Nb$_{2}$Ga [#139]
functional: SevenNet-0 (machine-learned potential)
unit-cell volume (6 atoms): 105.0 Å³

Ni$_{5}$GaTe$_{2}$ [#139]
functional: DFT (r2SCAN)
unit cell volume (16 atoms): 269.3 Å³